Computed values

Compound	Symmetry	Method	Result	lab value
AgAlS2	Cmmm	HSE06	calculated minimum vertical gap between the valence and conduction bands 2.72 eV; ρ 3.60 g/cc; energy above the lowest-energy combination of other phases 40 meV per atom	AgAlS2 (chalcopyrite, I-42d): band gap = 3.13 eV, density = 3.94 g/cm³
CsSrSb	P4/nmm, no. 129	HSE06	calculated minimum vertical gap between the valence and conduction bands 2.06 eV	-
Na2Li4Br3Cl3	P1, no. 1	r2SCAN	calculated minimum vertical gap between the valence and conduction bands 5.43 eV	-
Na2CdSiO4	Pmn21	r2SCAN	calculated minimum vertical gap between the valence and conduction bands 2.82 eV	-
cubic perovskite RbMgF3	Pm-3m, no. 221	HSE06	calculated minimum vertical gap between the valence and conduction bands 9.60 eV; ρ 4.07 g/cc; energy above the lowest-energy combination of other phases -19 meV per atom	-
LaLuSc2O6	P21/m, no. 11	r2SCAN	calculated minimum vertical gap between the valence and conduction bands 4.61 eV	-
K2Tl8Se5	P1	HSE06	calculated minimum vertical gap between the valence and conduction bands 0.78 eV	-
Be2Al2S5	C2, no. 5	HSE06	calculated minimum vertical gap between the valence and conduction bands 4.21 eV	-
HgIn2S2	P-3m1	HSE06	calculated minimum vertical gap between the valence and conduction bands 1.57 eV	-
La2Fe2O3Te2	I4/mmm	HSE06	calculated minimum vertical gap between the valence and conduction bands 2.47 eV	-
CsAu2As	I41/amd	HSE06	calculated minimum vertical gap between the valence and conduction bands 1.89 eV	-
Fe2AlVO6	P1, no. 1	r2SCAN+U	calculated minimum vertical gap between the valence and conduction bands 1.14 eV	-
Ba2Zn3As2O2	I4/mmm, no. 139	r2SCAN	calculated minimum vertical gap between the valence and conduction bands 0.69 eV	-
Li2Cd2AsI3	P-4m2	HSE06	calculated minimum vertical gap between the valence and conduction bands 2.31 eV	-
RbTlF4	P21/c, no. 14	HSE06	calculated minimum vertical gap between the valence and conduction bands 4.76 eV	-
CrWN2	Amm2, no. 38	HSE06	calculated minimum vertical gap between the valence and conduction bands 0.06 eV	-
Ba(OH)2·H2O	Cm, no. 8	r2SCAN+rVV10	calculated minimum vertical gap between the valence and conduction bands 5.13 eV	-
KGe5As5P2	P21/c, no. 14	HSE06	calculated minimum vertical gap between the valence and conduction bands 1.59 eV	-
K2CoCrS4	C2, no. 5	r2SCAN	calculated minimum vertical gap between the valence and conduction bands 0.20 eV	-
MgBe2P2	P-3m1, no. 164	HSE06	calculated minimum vertical gap between the valence and conduction bands 3.50 eV	-
AlBN2	R-3m	HSE06	calculated minimum vertical gap between the valence and conduction bands 5.67 eV; ρ 2.94 g/cc; energy above the lowest-energy combination of other phases 405 meV per atom	-
CaTiTeO6	Pc, no. 7	HSE06	calculated minimum vertical gap between the valence and conduction bands 3.67 eV	-
LiAgY2Te4	P3m1, no. 156	HSE06	calculated minimum vertical gap between the valence and conduction bands 2.36 eV; ρ 5.49 g/cc; energy above the lowest-energy combination of other phases 15 meV per atom	-
Sr2SnGeO6	R-3, no. 148	HSE06	calculated minimum vertical gap between the valence and conduction bands 3.07 eV	-